DFT results

## Ba2Pd4PtBi3 in P-4m2
r²SCAN+rVV10 results
worst-axis resistivity scaling figure of merit ρ0 × λ: 43.1 ×10⁻¹⁶ Ω m²

## MgNa2SnS4 in I-4
LDA results
calculated minimum vertical band gap: 2.229 eV

## elpasolite Cs2KBiF6
r²SCAN results
bismuth 6p occupation number per atom: 1.0
mean energy of the filled bismuth 6p states measured from the valence band edge: -3.93 eV
fluorine 2p occupation number per atom: 5.7
mean energy of the filled fluorine 2p states measured from the valence band edge: -2.62 eV

## Br1 Ga1 Hg1 S1 in P3m1, trigonal
r²SCAN+rVV10 results
in-plane electron effective mass m*ab: 0.23 m0
effective electron mass in the c direction: 0.28 m0

## Ca1 Ir1 Si2 Tc1 in I-4m2, tetragonal, 193Ir Mössbauer parameters
r²SCAN results
isomer shift at Ir nuclei with respect to a metallic Ir absorber: 0.11 mm/s

## Al1 Ga2 V6 in P-1, triclinic
r²SCAN results
ε1 at 633 nm: 1.6
imaginary dielectric function ε2(633 nm): 25

## La1 Ni6 Si4 in P-6m2, hexagonal, Bi_Si (9-fold site), 1-in-12 replacement
r²SCAN results
lattice parameter a: 6.676 Å
c-axis length: 3.840 Å
⟨dNN⟩ (dopant site, 9-fold coordination): 2.597 Å
volume change per atom: 3.746 %

## Al16 Pd7 Ti6 in Fm-3m, cubic
r²SCAN results
highest phonon energy ħω_max: 51 meV

## Al2 Sn2 Sr3 in Immm, orthorhombic, hole carriers
r²SCAN + spin-orbit coupling results
remark: The undoped crystal's own electrons and holes change the coefficient by 10 μV/K or more up to 10²¹ per cm³ at 300 K, up to 10²¹ at 600 K and up to 10²¹ at 900 K, and the second set's often at heavier doping and lower temperature too. Those values, of which some even have their sign reversed, hang on the overlap, and on giving electrons and holes the same relaxation time. r2SCAN can close a real gap. HSE06 gives these bands no gap
thermopower at 600 K for a doping level of 1e+18 cm⁻³: -6 μV K⁻¹
thermopower at 600 K for a doping level of 1e+19 cm⁻³: -6 μV K⁻¹
thermopower at 600 K for a doping level of 1e+20 cm⁻³: -6 μV K⁻¹
thermopower at 600 K for a doping level of 1e+21 cm⁻³: -11 μV K⁻¹

## Na1 S2 Tm1 in R-3m, rhombohedral
HSE06 results
remark: 4f levels left out
calculated electronic band gap: 3.3 eV

## K6 O2 Se1 in P-31m, trigonal
r²SCAN+D3(BJ)-ATM results
average electron effective mass: 0.39 m0

## F2 Ni1 O4 in Pca21, orthorhombic
HSE06 results
optical dielectric constant: 2.46
refraction index: 1.57
Δn: 0.183
optical reflectivity at photon energies below Eg: 0.049
clamped-ion polarisability: 6.99 Å³ per formula unit

## In12 Sc1 Sr3 in P4/mmm, tetragonal
r²SCAN results
shortest In–In bond length: 3.18 Å
closest Sc–In contact distance: 3.18 Å
closest Sr–In contact distance: 3.36 Å

## Bi1 Co1 La3 in Pm-3m, cubic
r²SCAN+rVV10 results
intensity reflection coefficient at 450 nm: 46 %
intensity reflection coefficient at 550 nm: 45 %
intensity reflection coefficient at 633 nm: 41 %
intensity reflection coefficient at 650 nm: 40 %

## Au1 F5 Rh1 in C2/c, monoclinic
r²SCAN results
energy above hull (E_hull): 99 meV per atom
crystal binding energy relative to isolated atoms: 3.27 eV atom⁻¹
volumetric mass density: 6.22 g/cc
spin-orbit-corrected formation energy per atom: -1.384 eV atom⁻¹

## Ga7 N8 Sc1 in Cm, monoclinic, V_Ga, 4b site (0.34, 0.25, 0.17)
r²SCAN with HSE06 band edges results
remark: further charges may be stable
transition level ε(2-/3-) measured from the VBM: 2.44 eV
transition level ε(2-/3-) measured down from the CBM: 0.94 eV